- ReAl12 in Im-3: r²SCAN unit cell volume 418.8 Å³, number of formula units Z 2, volume per atom 16.11 Å³